Compound, Symmetry, System, Theory, Volume [Å³ per atom]
MgCdZn4Se6, P3m1, -2.25% uniaxial strain along [1-100], r2SCAN, 24.1